- IrPtZn6 (Fmmm): r²SCAN formation energy -0.26 eV/atom
- In3Se2 (Fdd2): r2SCAN+rVV10 formation energy -0.42 eV/atom
- Hf2MoO6 (P-1), at 300 kelvin: r2SCAN+U lattice thermal conductivity (a) 25 W/(m K), lattice thermal conductivity (b) 16 W/(m K), lattice thermal conductivity (c) 18 W/(m K)
- YGaAl2N4 (C2/m): SevenNet-0 (machine-learned potential) bulk modulus 153 GPa